First-principles data

formula  space group  case  functional  remark  result  lab value
scheelite-type lanthanum arsenate  -  -  HSE06  -  computed smallest direct gap 6.28 eV  -
La2ZnO2Cl4  P-4m2  -  r2SCAN+rVV10  -  cell volume per atom 20.7 A^3/atom  -
SrCd6Bi  P4/mmm  wavelength: 633, thickness: 10  PBE  -  lowest plasma energy ħω_p over all polarisations 5.49 eV; R at 633 nm 82 %; −Re(ε)/Im(ε) at a wavelength of 633 nm 1.70; lightness index L* 92; red–green coordinate a* 0.00; b* value 2  -
nickel metasilicate  R-3  -  r2SCAN+U  -  maximum local magnetic moment 1.69 μB; saturation magnetization 0.00 T; FM stabilisation energy against the most favourable competing order -3 meV per magnetic atom  -
Ba3WO5Cl2  Imm2  -  r2SCAN, of the electrons alone, at long wavelengths  -  double refraction 0.004; refractive index 1.875  -
cadmium cyanamide  R-3m  -  r2SCAN  -  net spin moment 0.00 Bohr magnetons per atom  -
cubic cesium silver antimony chloride  -  at 2 GPa  PBEsol  -  lowest zone-centre optic mode frequency (negative when imaginary) 17.17 cm^-1  -
NaLuO2  R-3m  -  HSE06, of the electrons alone, at long wavelengths  -  double refraction 0.182; refractive index 1.800  -
YInGa2O6  R3  -  HSE06@PBE  -  computed largest gap near EF 3.663 eV; computed energy gap between occupied and unoccupied states 3.663 eV  -
lanarkite (Pb2SO5)  -  -  PBE  -  mh* (harmonic average over directions) 1.980 m_0  -
orthorhombic GeS  Pnma  sheet, 1 layer  rev-vdW-DF2  -  energy of cleavage 0.50 J/m^2  -
zinc-blende ZnO  -  -  PBEsol  -  mass density 5.735 g/cm^3; mean distance to the closest neighbouring atom 1.971 Å; lattice constant a 4.551 Å; minimum Zn–neighbor distance d_min 1.971 Å  a = 4.47 Å (zinc-blende); ZnO (phase not stated): density = 5606 kg/m³ (hexagonal)
SnI2Cl6  C2/m  -  r2SCAN  -  electric field gradient Vzz at the I site 198.78 10²¹ V/m²; EFG asymmetry parameter η at I 0.00; ¹²⁷I NQR frequency ν2 (±3/2 ↔ ±5/2) 992.0 MHz  -
Ni3O4  Fd-3m  -  PET-OMat, harmonic (on a structure that the potential relaxed and DFT didn't)  -  minimum optical mode frequency at Γ from a machine-learning force field (MLFF, imaginary modes negative) 99 cm^-1; ML-potential frequency of the top Gamma-point phonon excluding the LO shift 556 cm^-1; lowest phonon frequency at cell-doubling wavevectors from a machine-learning potential (negative if imaginary) 61 cm^-1; most negative phonon frequency (MLIP, 0 if no imaginary modes) 0 cm^-1; highest phonon frequency from a machine-learned interatomic potential 566 cm^-1; mean phonon frequency ⟨ω⟩ (MLIP) 306 cm^-1  -
Zr2Ag  I4/mmm  -  PBEsol  -  lattice constant a 3.204 Å; length of lattice vector c 12.02 Å; mass density 7.819 g/cm^3; mean distance to the closest neighbouring atom 2.991 Å  a = 3.253 Å (C11b)
MgV2CN2  P-3m1  -  r2SCAN  -  modulus of rigidity 191 GPa; elastic modulus 461 GPa  -
alpha-quartz BeF2  P3121  -  r2SCAN  -  effective mass of electrons 0.65 m_0  -
NbSi2C3  P3m1  -  BLYP  doubtful  density of states within about 0.4 eV of the Fermi energy 0.381 states/eV per atom  -
Cu4HfS4  I-42m  -  r2SCAN+rVV10  -  net spin moment 0.00 Bohr magnetons per atom  -
Sn2S3Se  Pmc2_1  two-dimensional (2D) nanosheet, 1 layer  revPBE+D3(BJ)  -  energy of cleavage 0.55 J/m^2  -
3R-niobium disulfide  -  two-dimensional (2D) nanosheet, 3 layers  rev-vdW-DF2  -  energy of cleavage 0.41 J/m^2  -
LiUO2(BO3)  P1  -  PBEsol  -  mass density 5.82 g/cm^3  -
erbium orthovanadate  I4_1/a  -  r2SCAN  -  electron polaron level below the CBM 1.39 eV; EST (electron) 0.56 eV; energy level below the CBM of an electron self-trapped on V 1.39 eV  -
BiSbTe3  C2/m  two-dimensional (2D) nanosheet, 1 layer  PET-OMat-S+D3(BJ) (machine-learned potential)  -  energy of cleavage 0.39 J/m^2  -